Computed values

We ran r²SCAN on NaGdCl4 (space group P-1) and found that its unit cell volume is 308.5 Å³, its number of formula units Z is 2 and its volume per atom is 25.71 Å³.
When BaPtTe (space group P63/mmc) is calculated with r²SCAN, the volume of the unit cell (6 atoms) is 175.1 Å³.
When Zr2AgAl (space group P4/mmm) is calculated with r²SCAN, the unit cell volume is 77.46 Å³, the number of formula units Z is 1 and the volume per atom is 19.36 Å³.
We ran r2SCAN+SOC on ZrPdGe (space group Pnma) and found that its cell volume (12 atoms) is 205.6 Å³.
We ran MACE-MPA-0 (machine-learned potential) on Ba3OSe2 (space group P-3m1) and found that its cell volume is 189.3 Å³, its number of formula units Z is 1 and its volume per atom is 31.54 Å³.
We ran MACE-MPA-0 (machine-learned potential) on TaFeAgO6 (space group P312) and found that its cell volume V (Z = 1) is 109.0 Å³.
When AgZn2BO4 (space group I222) is calculated with r²SCAN, the unit-cell volume (16 atoms) is 166.9 Å³.
We ran GGA-PBE on proustite (silver thioarsenite) and found that its unit-cell volume (hexagonal axes, Z = 6) is 956.7 Å³.